DFT (r2SCAN) run on orthorhombic Ni5Al6 intermetallic (Immm, orthorhombic) (remark: metallic, and in good metals electrons carry most of the heat) finished: bulk over shear modulus = 1.90, longitudinal sound speed = 7.00 km/s, transverse sound speed = 3.89 km/s, mean sound speed = 4.34 km/s, Debye temperature = 556 K, minimum lattice thermal conductivity = 1.5 W/(m K)
DFT (r2SCAN) run on tetragonal BaMg9Pt2 intermetallic (I41/amd, tetragonal) finished: formation energy = -0.42 eV/atom